Computed values

Crystal  Symmetry  Method  Result
Ti2Cu3Ga  R-3m  r2SCAN  conventional cell volume (hexagonal axes, Z = 3) 248.7 Å³
Ba2CN2H2  P-3m1  r2SCAN  unit cell volume (7 atoms) 143.9 Å³
NaScB4  P6/mmm  r2SCAN  cell volume V (6 atoms) 65.04 Å³
AgMnBr4  Fdd2  r²SCAN+U  conventional cell volume 1345 Å³; number of atoms in the cell 48